## Sr2Ga [C2/m, #12]
r2SCAN meta-GGA results
cell volume: 474.6 Å³
number of formula units Z: 4
volume per atom: 39.55 Å³

## ReMo3S5Se3 [Pm, #6]
PBE+D3(BJ) results
cell volume (12 atoms): 217.0 Å³

## CaYPd4Ga2 [P-6m2]
TM results
cell volume: 148.9 Å³
number of atoms in the cell: 8
volume per atom: 18.62 Å³

## K5AgSe3 [P-62m, #189]
GGA-PBE results
cell volume: 340.5 Å³
number of formula units Z: 1

## tungsten hexaazide [P-3, #147]
r²SCAN+rVV10 results
cell volume: 541.1 Å³
number of atoms in the cell: 38
volume per atom: 14.24 Å³

## InGa3AlSb5 [R3m]
r²SCAN+SOC results
cell volume (hexagonal axes): 907.1 Å³
number of formula units Z: 3
volume per atom: 30.24 Å³

## NaPb14GdS16 [Fmm2]
r²SCAN+rVV10 results
cell volume: 3311 Å³
number of atoms in the cell: 128
volume per atom: 25.87 Å³

## MgHg3Te4 [P-4m2, #115]
PBEsol+D3(BJ) results
cell volume: 263.7 Å³
number of formula units Z: 1
volume per atom: 32.96 Å³

## delafossite copper indium oxide [R-3m, #166]
TM results
cell volume (hexagonal axes, 12 atoms): 165.7 Å³

## TaW2B [I4_1/amd, #141]
r2SCAN meta-GGA results
cell volume: 434.9 Å³
number of atoms in the cell: 32

## RhNiMgIn [Pmmm, #47]
OFR2 results
cell volume (4 atoms): 59.25 Å³

## nickel disulfide [R-3m, #166]
HSE06+D3(BJ) results
remark: doubtful: it relaxed to a cell whose proportions differ from the given one's by over 8%
cell volume (hexagonal axes): 158.5 Å³
number of atoms in the cell: 9

## Hf3Nb4C5 [P-1]
r2SCAN meta-GGA results
cell volume (12 atoms): 163.0 Å³
volume per atom: 13.58 Å³

## Cu [Fm-3m]
WC results
cell volume: 45.28 Å³
number of atoms in the cell: 4

## Ce2PdPtP2 [P-6m2, #187]
r2SCAN meta-GGA results
cell volume: 122.7 Å³
number of formula units Z: 1

## CaAu2Si2 [I4/mmm, #139]
MACE-MPA-0 (machine-learned potential) results
cell volume: 194.1 Å³
number of atoms in the cell: 10
volume per atom: 19.41 Å³